First-principles data

r2SCAN run on orthorhombic Y₇Co₂Te₂ in Imm2 finished: net moment = 0.00 μB/formula unit